HSE run on MoOCl3 (molybdenum oxytrichloride) (P-42_1m, no. 113) finished: volume of the unit cell = 565.4 Å³, number of atoms in the cell = 20, volume per atom = 28.27 Å³
GGA-PBE run on Ge2Se3S (P1) finished: volume of the unit cell = 594.8 Å³, number of formula units Z = 3, volume per atom = 33.05 Å³
GGA-PBE run on Ni3Pb2S2 (R-3m) finished: volume of the unit cell (hexagonal axes) = 384.7 Å³, number of formula units Z = 3
BLYP run on AgF4La (P4/mmm, no. 123) finished: volume of the unit cell (Z = 1) = 100.9 Å³
HSE run on NiV (Pm-3m, no. 221) finished: volume of the unit cell = 25.16 Å³, number of atoms in the cell = 2, volume per atom = 12.58 Å³
GGA-PBEsol run on Ca3Hf2S7 (I4/mmm) finished: volume of the unit cell (24 atoms) = 559.8 Å³
HSE run on NaO3 (sodium ozonide) (P2_1, no. 4) (remark: doubtful: it relaxed to a cell whose proportions differ from the given one's by over 8%) finished: volume of the unit cell = 108.5 Å³, number of formula units Z = 2
GGA-PBEsol run on Ge3Si2Sn5 (R3m, no. 160) finished: volume of the unit cell (hexagonal axes) = 839.8 Å³, number of formula units Z = 3
optB88-vdW run on zinc silicate-I finished: volume of the unit cell (hexagonal axes, Z = 18) = 1601 Å³, volume per atom = 12.71 Å³
r²SCAN run on PtW3 (Pm-3n, no. 223) finished: volume of the unit cell = 126.0 Å³, number of atoms in the cell = 8
r²SCAN run on Al4Ti (R-3m, no. 166) finished: volume of the unit cell (hexagonal axes) = 245.2 Å³, number of atoms in the cell = 15, volume per atom = 16.34 Å³
r²SCAN run on ErAlO3 (erbium aluminate) (R-3c, no. 167) finished: volume of the unit cell (hexagonal axes, Z = 6) = 300.3 Å³
PBEsol+D3 run on BaF4Pb (P4/mmm, no. 123) finished: volume of the unit cell (Z = 1) = 108.4 Å³
HSE run on Ge4NiPt4Ru (Amm2, no. 38) finished: volume of the unit cell = 304.3 Å³, number of formula units Z = 2
r2SCAN+U run on Ge2MgMnO6 (R3, no. 146) finished: volume of the unit cell (hexagonal axes, 30 atoms) = 302.7 Å³
PET-OMat-S (machine-learned potential) run on FK3O4Se (P-43m, no. 215) finished: volume of the unit cell (9 atoms) = 177.3 Å³
rev-vdW-DF2 run on Ti3VS3Se5 (P3m1) finished: volume of the unit cell = 243.1 Å³, number of atoms in the cell = 12
r2SCAN+U run on Al2MnNiO6 (R3, no. 146) finished: volume of the unit cell (hexagonal axes) = 268.8 Å³, number of formula units Z = 3
GGA-PBEsol run on AgPtSbZn (F-43m, no. 216) finished: volume of the unit cell = 279.4 Å³, number of formula units Z = 4, volume per atom = 17.46 Å³
GGA-PBEsol run on BaGe2Mg2 (I4/mmm, no. 139) finished: volume of the unit cell (10 atoms) = 241.9 Å³
HSE run on β-GaSe (P63/mmc) finished: volume of the unit cell (Z = 4) = 219.0 Å³
MACE-MPA-0 (machine-learned potential) run on AgPtZr4 (P4/mmm, no. 123) finished: volume of the unit cell = 123.7 Å³, number of atoms in the cell = 6, volume per atom = 20.62 Å³
GGA-PBE run on Fe2S3 (ferric sulfide) (R-3c, no. 167) finished: volume of the unit cell (hexagonal axes) = 414.3 Å³, number of atoms in the cell = 30, volume per atom = 13.81 Å³
GGA-PBEsol run on Hf2O3 (hafnium sesquioxide) (C2/m, no. 12) finished: volume of the unit cell = 252.4 Å³, number of formula units Z = 4
vdW-DF-cx run on B2CeCo3 (P6/mmm, no. 191) finished: volume of the unit cell = 64.86 Å³, number of formula units Z = 1
r²SCAN run on Sc2NiAs2 (P63/mmc) finished: volume of the unit cell = 177.6 Å³, number of formula units Z = 2
GGA-PBEsol run on CdCu2S3SeSi (P1, no. 1) finished: volume of the unit cell = 156.5 Å³, number of formula units Z = 1
r²SCAN run on Ni2Zn2Ge (P-3m1) finished: volume of the unit cell (5 atoms) = 67.19 Å³
GGA-PBEsol run on AlBiSe3 (R-3c, no. 167) finished: volume of the unit cell (hexagonal axes, 30 atoms) = 693.1 Å³
MACE-MPA-0+D3(BJ) (machine-learned potential) run on O4Rb4Ru (C2/m, no. 12) finished: volume of the unit cell (18 atoms) = 384.3 Å³
PET-OMat-S (machine-learned potential) run on Cu5Pd (P4/mmm, no. 123) finished: volume of the unit cell = 74.64 Å³, number of formula units Z = 1
r²SCAN run on BaCs2NpO5 (Immm, no. 71) finished: volume of the unit cell = 373.1 Å³, number of formula units Z = 2